[HSE06+SOC] silicon monosulfide [Cmc2_1]: S (undoped, τ ∝ 1/DOS, 600 K) = -239 uV/K, S (undoped, τ ∝ 1/DOS, 900 K) = -188 uV/K
[HSE06+SOC] GaGeSe [R-3m]: S (undoped, τ ∝ 1/DOS, 600 K) = -810 uV/K, S (undoped, τ ∝ 1/DOS, 900 K) = -544 uV/K
[r2SCAN+SOC] Ba3Cu2Mg2P4 [P-3m1] (remark: The undoped crystal's own electrons and holes change the coefficient by 10 μV/K or more up to 10¹⁸ per cm³ at 300 K, up to 10¹⁹ at 600 K and up to 10²⁰ at 900 K, and the second set's often at heavier doping and lower temperature too. Those values hang on the gap, and on giving electrons and holes the same relaxation time. r2SCAN usually makes a gap too narrow. HSE06 gives these bands a gap of 0.72 eV): S (undoped, τ ∝ 1/DOS, 300 K) = 377 uV/K, S (undoped, τ ∝ 1/DOS, 600 K) = 222 uV/K, S (undoped, τ ∝ 1/DOS, 900 K) = 162 uV/K
[r2SCAN+SOC] O8SiSn6 [F-43m]: S (undoped, τ ∝ 1/DOS, 900 K) = -922 uV/K
[HSE06+SOC] BaCuAs [P63/mmc]: S (undoped, τ ∝ 1/DOS, 300 K) = 192 uV/K, S (undoped, τ ∝ 1/DOS, 600 K) = 111 uV/K, S (undoped, τ ∝ 1/DOS, 900 K) = 91 uV/K
[r2SCAN+SOC] CaCuScSeTe2 [Cmcm] (remark: The undoped crystal's own electrons and holes change the coefficient by 10 μV/K or more up to 10¹⁸ per cm³ at 600 K and up to 10¹⁹ at 900 K, and the second set's often at heavier doping and lower temperature too. Those values hang on the gap, and on giving electrons and holes the same relaxation time. r2SCAN usually makes a gap too narrow. HSE06 gives these bands a gap of 0.84 eV): S (undoped, τ ∝ 1/DOS, 300 K) = 422 uV/K, S (undoped, τ ∝ 1/DOS, 600 K) = 168 uV/K, S (undoped, τ ∝ 1/DOS, 900 K) = 96 uV/K
[r2SCAN+SOC] LaCuS2 [P21/c]: S (undoped, τ ∝ 1/DOS, 900 K) = -9 uV/K
[HSE06+SOC] wurtz-stannite AgCd2GaSe4: S (undoped, τ ∝ 1/DOS, 900 K) = -818 uV/K